1. ordered Cd0.5Zn0.5Te [Cm, no. 8], missing Cd atom, position 2a, x/a = 0.24, y/b = 0, z/c = 0.91: HSE double donor level (+2/+1) above Ev 0.16 eV, double donor level (+2/+1) below Ec 1.68 eV, double acceptor level (-1/-2) above Ev 0.65 eV, double acceptor level (-1/-2) below Ec 1.19 eV